| Compound | Space group | Functional | Result |
|---|---|---|---|
| Cs2Br3Cl3 | Pmc21 | r2SCAN+rVV10 | unit cell volume 553.9 Å³; number of atoms in the cell 16; volume per atom 34.62 Å³ |
| ZrAuIn | F-43m | DFT-LDA | volume of the unit cell 258.0 Å³; number of atoms in the cell 12 |
| melilite-type Sr2MgSi2O7 | - | MS2 | unit cell volume (24 atoms) 330.7 Å³ |
| HfGeO4 | C2/m | SevenNet-0+D3(BJ) (machine-learned potential) | unit cell volume 309.4 Å³; number of formula units Z 4 |
| β-Mn2V2O7 | - | MACE-MPA-0 (machine-learned potential) | cell volume V 297.2 Å³; number of formula units Z 2 |
| Nb2Se3 | P21/m | PET-OMAD-S (machine-learned potential) | cell volume V 196.5 Å³; number of atoms in the cell 10; volume per atom 19.65 Å³ |
| Cd2SeTe | I-42d | DFT (PBEsol) | conventional cell volume (16 atoms) 496.0 Å³ |
| Ge3Cl8 | F-43c | rVV10 | volume of the unit cell (Z = 16) 5125 Å³ |
| YBi17Sc6O36 | P1 | r2SCANh | cell volume (Z = 1) 954.0 Å³ |
| KY(CO3)2 | C2/c | DFT (r2SCAN) | cell volume V 534.4 Å³; number of formula units Z 4 |
| La2O2S | Pnnm | DFT (PBEsol) | volume of the unit cell (Z = 2) 191.9 Å³; volume per atom 19.19 Å³ |
| arsenopyrite-type CoSb2 | - | DFT (PBEsol) | unit cell volume (12 atoms) 234.6 Å³ |